{"formula": "rhombohedral Nd3Pt4", "sg": "R-3, #148", "xc": "r²SCAN", "Nd 5d contribution to N(EF) in states per eV per Nd atom": 0.56, "Pt 5d contribution to N(EF) in states per eV per Pt atom": 0.11}
{"formula": "monoclinic TlNbOBr4", "sg": "C2, #5", "xc": "r²SCAN and r²SCAN+rVV10", "wavenumber of the highest-lying longitudinal polar phonon [cm^-1]": 785}
{"formula": "rhombohedral Hf2S3", "sg": "R-3, #148", "xc": "r²SCAN", "Fermi-level density of states [per eV per atom]": 0.34}
{"formula": "ScTc2O8Cl", "sg": "P-3m1", "xc": "r²SCAN shifted to the HSE06 gap", "photon energy at which the direct absorption coefficient reaches 1 μm⁻¹ [eV]": 3.18, "computed E_onset − Eg [eV]": 0.33, "photon energy at which the direct absorption coefficient reaches 10 μm⁻¹ [eV]": 3.28, "absorption coefficient at 589 nm from direct transitions [per μm]": 0.00, "ideal PCE at 0.5 μm absorber thickness (direct transitions only) [%]": 2.6}